DFT results

r2SCAN predicts that Rb<sub>2</sub>CmNb<sub>2</sub>O<sub>7</sub> in Cmcm has a convex hull distance ΔE<sub>hull</sub> of 2 meV per atom, a cohesive energy of the solid of 6.00 eV per atom, a DOS at E<sub>F</sub> of 0.08 per eV per atom, a band value of the electronic specific heat coefficient of 0.23 ×10⁻⁴ k_B/K per atom, a D<sub>calc</sub> of 6.61 g/cm3 and a total magnetic moment of 0.00 μB per formula unit.

r2SCAN predicts that Al<sub>10</sub>Ir<sub>2</sub>Y in Cmcm has a convex hull distance ΔE<sub>hull</sub> of 4 meV per atom, a cohesive energy of the solid of 4.80 eV per atom, a DOS at E<sub>F</sub> of 0.30 per eV per atom, a band value of the electronic specific heat coefficient of 9.1 mJ/(mol K²), a D<sub>calc</sub> of 5.92 g/cm3 and an E<sub>form</sub> (SOC) of -0.612 eV per atom.